DFT results

Hf3RhIrCuAl3 in P-6
functional: r2SCAN
Cu 3d orbital occupancy per atom: 9.7
normalized first moment of the occupied Cu 3d projected density of states about EF: -4.21 eV
Al 3p orbital occupancy per atom: 2.4
normalized first moment of the occupied Al 3p projected density of states about EF: -3.36 eV

tetragonal ScZr2Ag in P4mm, No. 99
functional: r2SCAN
slope of ln(magnetic moment) vs. ln(volume): 1.25
bulk modulus under hydrostatic loading: 86.7 GPa

orthorhombic CaSeO4 in Cmce, No. 64, neutral vacancy on the Ca sublattice (V_{Ca}), Ca-rich
functional: r2SCAN
formation energy E_f: 12.6 eV

tetragonal Ba2LaCu2NbO8 in I4/mcm, No. 140
functional: r²SCAN+U
elastic shear modulus: 75 GPa
Young's modulus of elasticity: 189 GPa

normal spinel Mg2TiO4, Mg self-interstitial (Mg_{i}), in the growth that favours it most
functional: r²SCAN with HSE06 band edges
remark: further charges may be stable
defect formation energy at the valence band maximum (q = +2): -4.61 eV
defect formation energy at the valence band maximum (q = +1): -1.31 eV
defect formation energy at the valence band maximum (q = 0): 4.69 eV

rhombohedral Ra2BiAt in R-3m, No. 166
functional: r²SCAN+rVV10 shifted to the HSE06 gap
refractive index extrapolated to infinite wavelength: 2.67
clamped-ion dielectric permittivity ε(∞): 7.12
index of refraction at 589 nm: 2.84
birefringence Δn at long wavelengths: 0.069
589 nm birefringence: 0.379
direct absorption onset at α = 1 μm⁻¹: 1.23 eV

silicon magnesium oxynitride glass (Si0.8Mg0.2O1.4N0.267)
functional: r²SCAN+rVV10
remark: a learned potential made the glass
Cahill-Pohl minimum thermal conductivity at room temperature: 1.2 W/(m K)
high-temperature k_min from the Cahill model: 1.5 W/(m K)
longitudinal acoustic (LA) sound velocity vLA: 6.87 km s⁻¹
transverse elastic wave velocity: 4.02 km s⁻¹

triclinic SeOF in P1, No. 1
functional: r²SCAN+rVV10
hull distance: 144 meV atom⁻¹
E_coh per atom: 3.17 eV/atom
calculated density: 3.99 g cm⁻³

monoclinic K3YSc2S6 in C2/m, No. 12
functional: r²SCAN shifted to the HSE06 gap
direct absorption onset at α = 1 μm⁻¹: 3.76 eV
calculated energy difference ΔE (absorption onset minus band gap): 0.78 eV
direct absorption onset at α = 10 μm⁻¹: 3.84 eV
α at 589 nm (direct transitions only): 0.00 per μm
theoretical maximum power conversion efficiency of a 0.5 μm thick solar cell from direct absorption: 0.4 %

triclinic Na4MoN2O2 in P-1, No. 2
functional: HSE06
calculated largest Eg near the Fermi energy: 3.472 eV
calculated HOMO-LUMO gap: 3.472 eV

Na3SbS4 in I-43m
functional: r2SCAN
peak center of the strongest Raman line: 360 1/cm
percent area of the most intense Raman band: 62
Raman scattering efficiency S of the strongest mode: 2400 ×10⁻⁹ per cm per sr
differential Raman cross section per unit volume summed over all lines: 3900 ×10⁻⁹ per cm per sr
average high-frequency dielectric constant ε∞: 4.36

tetragonal AgGaSiSe4 in I-4, No. 82, Ga-on-Si antisite (Ga_{Si}), in the growth that favours it most
functional: r²SCAN+rVV10 with HSE06 band edges
remark: further charges may be stable
defect formation energy at the valence band maximum (q = -1): 1.16 eV

tetragonal Ti4TaMn5 in P4/mmm, No. 123
functional: r2SCAN
formation energy from the elements: -0.1 eV/atom

triclinic C14H10N2O4PtS4 in P-1, No. 2
functional: r²SCAN+rVV10
B/G: 2.33
longitudinal sound velocity: 3.88 km s⁻¹
transverse sound velocity: 2.03 km s⁻¹
average sound velocity: 2.27 km s⁻¹
θ_Debye: 301 K
minimum lattice contribution to the thermal conductivity: 0.88 W/(m K)

tetragonal CoRuRh2 in P4/mmm, No. 123
functional: r2SCAN
slope of ln(magnetic moment) vs. ln(volume): 0.42
bulk modulus under hydrostatic loading: 254 GPa

orthorhombic SrEr2O4 in Pnma, No. 62
functional: r2SCAN
centroid of the Sr-projected phonon DOS: 144 1/cm
centroid of the Er-projected phonon DOS: 144 1/cm
centroid of the O-projected phonon DOS: 387 1/cm